Computed values

When monoclinic Ru2V3 in C2/m is calculated with DFT (r2SCAN), the unit cell volume (Z = 2) is 132.4 Å³.